According to r²SCAN+rVV10, Bi₂SeTe₂ (R3m) has a unit cell volume (hexagonal axes) of 989.8 Å³, a number of formula units Z of 6 and a volume per atom of 32.99 Å³.
According to SevenNet-l3i5 (machine-learned potential), RbKNaAs (P6₃mc) has a unit cell volume of 283.1 Å³ and a number of atoms in the cell of 8.
At the DFT (r2SCAN) level, Li₂TiF₆ (P3̄1m) shows a unit cell volume of 90.45 Å³ and a number of formula units Z of 1.
According to DFT-PBEsol, FePdNi₄ (C2/m) has a unit cell volume of 135.6 Å³ and a number of atoms in the cell of 12.
At the r²SCAN+D4 level, ThTe₂I₂ (C2/m) shows a unit cell volume of 819.8 Å³ and a number of formula units Z of 4.
At the PET-OMat-S (machine-learned potential) level, NiCu2Al (R-3m) shows a unit cell volume (hexagonal axes) of 147.7 Å³ and a number of formula units Z of 3.
According to SevenNet-l3i5 (machine-learned potential), Ni₉AuPb₂ (P4/mmm) has a unit cell volume of 160.5 Å³ and a number of atoms in the cell of 12.
According to DFT-PBEsol, tetragonal BaTiO₃ has a unit cell volume (5 atoms) of 63.30 Å³.
According to DFT (r2SCAN), AgCu₂Se₂ (C2/c) has a unit cell volume of 390.0 Å³, a number of atoms in the cell of 20 and a volume per atom of 19.50 Å³.
According to DFT-PBEsol, Na₂MoF₆ (P3̄1m) has a unit cell volume of 122.3 Å³ and a number of formula units Z of 1.
At the DFT (r2SCAN) level, Ca₄IrZn (C2/c) shows a unit cell volume (Z = 4) of 693.4 Å³.
At the DFT (r2SCAN) level, ZrMoSi₄ (P2) shows a unit cell volume (18 atoms) of 267.2 Å³.
According to DFT-PBEsol, BaPbTi2O6 (I4mm) has a unit cell volume of 253.8 Å³ and a number of atoms in the cell of 20.
At the revPBE+D3 level, full-Heusler Ni₂TiSn shows a unit cell volume (16 atoms) of 217.4 Å³.
At the r²SCAN+rVV10 level, La₂MoO₆ (Ccce) shows a unit cell volume (Z = 4) of 533.2 Å³.
At the DFT (r2SCAN) level, PbHfO₃ (Imma) shows a unit cell volume of 276.0 Å³, a number of atoms in the cell of 20 and a volume per atom of 13.80 Å³.
According to r²SCAN+SOC, InAlGaP₂As (C2) has a unit cell volume (24 atoms) of 548.7 Å³ and a volume per atom of 22.86 Å³.
According to GFN1-xTB (tight binding), Ga2Al2SbAs3 (R3m) has a unit cell volume (hexagonal axes) of 575.5 Å³, a number of formula units Z of 3 and a volume per atom of 23.98 Å³.
At the SevenNet-0 (machine-learned potential) level, BaTiTe₃ (P6₃/mmc) shows a unit cell volume of 320.8 Å³, a number of formula units Z of 2 and a volume per atom of 32.08 Å³.
According to r²SCAN+rVV10, LiCd₂AlTe₄ (Pmn2₁) has a unit cell volume (Z = 2) of 513.4 Å³.
According to DFT-PBEsol, Ca2ZrSnO6 (Fm-3m) has a unit cell volume (40 atoms) of 535.4 Å³.
According to DFT (r2SCAN), SrLa2Pd (Cmcm) has a unit cell volume (Z = 4) of 561.8 Å³.
At the DFT (r2SCAN) level, β-quartz BeF₂ shows a unit cell volume (9 atoms) of 112.0 Å³ and a volume per atom of 12.44 Å³.
At the DFT-PBEsol level, antiperovskite La3InN (Pm-3m) shows a unit cell volume of 129.9 Å³ and a number of formula units Z of 1.